First-principles data

HSE run on LiLa2CuO2S2 (space group P-4m2) finished: computed VBM–CBM gap = 3.3 eV
r²SCAN+rVV10 run on CsNa2As (space group Pmmn, No. 59) finished: effective electron mass in the c direction = 0.14 m_0, conduction-band effective mass along a = 0.16 m_0, conduction-band effective mass along b = 0.19 m_0
r²SCAN run on orthorhombic perovskite NdScO3, T = 600 K finished: lattice heat conductivity = 2.7 W/mK, monoisotopic lattice thermal conductivity = 2.7 W/mK, phonon thermal conductivity κ_ph in grains of size 100 nm = 2.1 W/mK, phonon thermal diffusivity = 0.89 mm²/s, volumetric heat capacity at constant volume = 3.01 MJ/(m³ K), heat-capacity-weighted phonon–phonon linewidth in per cent of frequency = 5.5
HSE06+SOC run on In0.1875Ga0.8125As/In0.9375Ga0.0625P interface, strained to InP (001) finished: CBO (In0.9375Ga0.0625P − In0.1875Ga0.8125As) = 0.219 eV, VBO (In0.1875Ga0.8125As − In0.9375Ga0.0625P) = 0.519 eV, computed E_g(In0.1875Ga0.8125As) = 0.626 eV, computed E_g(In0.9375Ga0.0625P) = 1.365 eV
r²SCAN+rVV10 run on Pmmn Ag3Sn(001) on C2/c Bi2Ti4O11(100) (remark: this method failed a lab check: work of separation) finished: work of separation = 0.34 J m⁻²
r²SCAN+rVV10 with HSE06 band edges run on orthorhombic Ta3N5(110) on top of loellingite FeAs2(010) finished: VBO (Ta3N5 − FeAs2) = -1.27 eV, CBO (Ta3N5 − FeAs2) = -0.36 eV
r²SCAN+SOC run on In2Al2N3As (space group Pm), -3% biaxial strain in the (001) plane finished: DOS near E_F (about ±0.2 eV) = 0.117 states/eV per atom, strain energy E_s = 20.77 meV per atom, average in-plane stress (tensile positive) = -7.382 GPa
r²SCAN+rVV10 run on ScWAs3 (space group Pmn21, No. 31) finished: density ρ = 8.29 g/cm^3, E_hull (compound itself excluded from the hull) = 126 meV per atom, cohesive energy per atom = 4.93 eV atom⁻¹, electronic DOS g(E_F) = 0.20 per eV per atom
r²SCAN+SOC run on Tl2O (space group R-3m, No. 166), electrons in the conduction band (remark: The undoped crystal's own electrons and holes change the coefficient by 10 μV/K or more up to 10¹⁸ per cm³ at 600 K and up to 10¹⁹ at 900 K, and the second set's often at heavier doping and lower temperature too. Those values hang on the gap, and on giving electrons and holes the same relaxation time. r2SCAN usually makes a gap too narrow. HSE06 gives these bands a gap of 0.89 eV) finished: Seebeck coefficient S at T = 600 K and doping concentration 1e+18 cm⁻³ = -527 μV K⁻¹, Seebeck coefficient S at T = 600 K and doping concentration 1e+19 cm⁻³ = -349 μV K⁻¹, Seebeck coefficient S at T = 600 K and doping concentration 1e+20 cm⁻³ = -169 μV K⁻¹, Seebeck coefficient S at T = 600 K and doping concentration 1e+21 cm⁻³ = -58 μV K⁻¹
r²SCAN+U run on U2NpO6 (space group P-3m1, No. 164) finished: hull distance = 11 meV per atom, density ρ = 10.97 g/cm^3
r²SCAN+U run on ZnMnTi2O6 (space group R3, No. 146), (11-20)-oriented surface finished: γ_surf = 1.4 J m⁻²
r²SCAN+U run on CsFeF3 (space group C2/c) finished: hull distance = 0.0 meV per atom, density ρ = 5.00 g/cm^3
r²SCAN+U run on MgCr2O(PO4)2 (space group Pnma, No. 62) finished: principal component of the electric field gradient at the magnesium site = 0.47 ×10²¹ V/m², η_Q(Mg) = 0.53, magnitude of C_Q(Mg) = 2.27 MHz, position of the highest-frequency peak in the magnesium NQR spectrum = 0.648 MHz
PET-OMAD-S (machine-learned potential) run on TlAlO2 (space group P63/mmc) finished: minimum optical phonon frequency ω_min at the Γ point (imaginary modes negative) = -50.52 1/cm
GGA-PBEsol run on cubic AlAs, point defect Al_As⁰, 54-atom supercell finished: total magnetization of the cell = 2 μ_B, maximum spin magnetic moment on a single atom = 0.197 μ_B
r²SCAN run on V2Se3 (space group P1) finished: average Bader volume of V = 10.8 Å3, average Bader volume of Se = 27.9 Å3